First-principles data

When Te17Se12 (P1) is calculated with r2SCAN+rVV10, the energy separation between the two highest valence bands is 0.11 eV.
When TiTaSe$_4$ (P2/m) is calculated with r2SCAN+rVV10, the interband imaginary permittivity ε″ at 0.5 eV is 17, the interband imaginary permittivity ε″ at 0.75 eV is 12, the interband imaginary permittivity ε″ at 1 eV is 12, the interband imaginary permittivity ε″ at 1.25 eV is 13, the interband imaginary permittivity ε″ at 1.5 eV is 13 and the interband imaginary permittivity ε″ at 2 eV is 6.7.
We ran r2SCAN on CaYSn2 (Amm2) and found that its modulus of elasticity in shear is 32.8 GPa, its elastic modulus is 82.2 GPa, its Poisson's ratio is 0.25, its ρ$_{calc}$ is 5.31 g/cc, its bulk modulus is 55.5 GPa and its universal anisotropy index A^U is 0.83.
When MgBe$_3$Te$_4$ (P$\bar{4}$3m) is calculated with r2SCAN+rVV10, the calculated VBM–CBM gap is 2.4 eV.
When stannite-type CuZn$_2$GaSe$_4$ is calculated with r2SCAN, the average vibrational frequency of the copper atoms is 119 cm-1, the average vibrational frequency of the zinc atoms is 146 cm-1, the average vibrational frequency of the gallium atoms is 176 cm-1 and the average vibrational frequency of the selenium atoms is 163 cm-1.
When SrSnS$_3$ (Pnma) is calculated with r2SCAN with spin–orbit coupling (remark: The undoped crystal's own electrons and holes change the coefficient by 10 μV/K or more up to 10¹⁸ per cm³ at 900 K, and the second set's often at heavier doping and lower temperature too. Those values hang on the gap, and on giving electrons and holes the same relaxation time. r2SCAN usually makes a gap too narrow. HSE06 gives these bands a gap of 1.61 eV), the intrinsic a-axis conductivity per unit relaxation time (σ$_a$/τ) at T = 600 K is 0.00020 ×10¹⁸ per Ω m s, the intrinsic a-axis conductivity per unit relaxation time (σ$_a$/τ) at T = 900 K is 0.012 ×10¹⁸ per Ω m s, the undoped conductivity σ along lattice vector b divided by scattering time τ at 600 K is 0.00046 ×10¹⁸ per Ω m s, the undoped conductivity σ along lattice vector b divided by scattering time τ at 900 K is 0.028 ×10¹⁸ per Ω m s, the intrinsic c-axis conductivity normalised by the relaxation time τ at 600 K is 6.4e-05 ×10¹⁸ per Ω m s and the intrinsic c-axis conductivity normalised by the relaxation time τ at 900 K is 0.0036 ×10¹⁸ per Ω m s.
When MgGeO$_3$ (Pmma) is calculated with r2SCAN shifted to the HSE06 gap, the refractive index for 589 nm light polarised parallel to the a-axis is 1.75, the refractive index along the b axis at 589 nm is 1.75 and the n (E ∥ c, λ = 589 nm) is 1.76. Measurements on MgGeO3 (phase not stated) find a refractive index of 1.759 (at 589 nm, greatest principal value).
We ran HSE12 on a neutral B interstitial in Y3GeTe2 (P-3m1) (24-atom cell) and found that its DOS within ~0.4 eV of E$_F$ is 0.295 states/eV per atom.
We ran rVV10 on ordered Ti$_{0.5}$Hf$_{0.5}$S$_2$ (P$\bar{6}$m2) and found that its cell volume per atom is 21 Å3/atom.
We ran r2SCAN+rVV10 on 119Sn Mössbauer spectroscopy of La$_3$SnS$_6$ (Cmc2$_1$) and found that its δ(Sn) relative to CaSnO$_3$ or SnO$_2$ is 2.32 mm/s, its Sn quadrupole splitting is -0.39 mm/s, its electric field gradient (EFG) V$_{zz}$ at tin nuclei is 4.09 ×10²¹ V/m² and its electric field gradient asymmetry η at the tin nucleus is 0.94.
We ran r2SCAN on Mg6In5Al (Immm) and found that its closest Mg–In contact distance is 3.05 Å and its closest Mg–Al contact distance is 3.10 Å.
When TiPd$_2$ (Immm) is calculated with r2SCAN, the real part of the relative permittivity at 633 nm is 13 and the ε″(633 nm) is 19.